DFT results

| crystal | symmetry | system | functional | calculated first bright exciton energy (based on the G0W0 gap) [eV] |
|---|---|---|---|---|
| GeSiAs2O7 | P1 | gap: G0W0 | the Bethe-Salpeter equation (on r2SCAN's bands, from G0W0's gap) | 6.05 |
| Ruddlesden–Popper Sr3Ti2O7 | I4/mmm | gap: G0W0 | the Bethe-Salpeter equation (on r2SCAN's bands, from G0W0's gap) | 3.87 |